Computed values

ScTa2Mn9 (space group R-3m, no. 166) | r2SCAN | quadrupole coupling size (Ta) 264 MHz | highest NQR line (Ta) 53.4 MHz
Cs2MgCdBi2 (space group P-4m2, no. 115) | r2SCAN+rVV10 | quadrupole coupling size (Bi) 215 MHz | highest NQR line (Bi) 33.9 MHz
Ba2TaO3N (space group Cmcm, no. 63) | r2SCAN | quadrupole coupling size (Ta) 261 MHz | highest NQR line (Ta) 50.2 MHz | field gradient Vzz (N) -2.54 ×10²¹ V/m² | field gradient's asymmetry (N) 0.20 | quadrupole coupling size (N) 1.25 MHz | highest NQR line (N) 1.00 MHz
YAgSeS (space group Cmm2, no. 35) | r2SCAN | quadrupole coupling size (S) 7.89 MHz | highest NQR line (S) 4.05 MHz
NbIrZn (space group P-62m, no. 189) | r2SCAN | quadrupole coupling size (Zn) 9.20 MHz | highest NQR line (Zn) 2.57 MHz
MgZrZnAl (space group Pmmm) | r2SCAN | quadrupole coupling size (Zr) 10.8 MHz | highest NQR line (Zr) 3.06 MHz | field gradient Vzz (Zn) 4.95 ×10²¹ V/m² | field gradient's asymmetry (Zn) 0.28 | quadrupole coupling size (Zn) 14.6 MHz | highest NQR line (Zn) 4.31 MHz
CuInS2 (copper indium disulfide) (space group R3m, no. 160) | r2SCAN | quadrupole coupling size (In) 217 MHz | highest NQR line (In) 36.2 MHz
Cs2As2OF10 (space group P21/m) | r2SCAN | quadrupole coupling size (O) 9.92 MHz | highest NQR line (O) 2.80 MHz
LaMg2Ir2 (space group I4/mmm, no. 139) | r2SCAN | quadrupole coupling size (Mg) 1.14 MHz | highest NQR line (Mg) 0.341 MHz
Cs2BaPu2O7 (space group I4/mmm, no. 139) | r2SCAN+U | quadrupole coupling size (Ba) 12.7 MHz | highest NQR line (Ba) 6.34 MHz
CsRbFe2Br8 (space group P-1, no. 2) | r2SCAN+U+rVV10 | quadrupole coupling size (Rb) 10.3 MHz | highest NQR line (Rb) 5.55 MHz | field gradient Vzz (Fe) -1.01 ×10²¹ V/m² | field gradient's asymmetry (Fe) 0.79
NaAlP2S6 (space group Fdd2) | r2SCAN | quadrupole coupling size (Al) 1.05 MHz | highest NQR line (Al) 0.296 MHz | field gradient Vzz (P) -0.42 ×10²¹ V/m² | field gradient's asymmetry (P) 0.36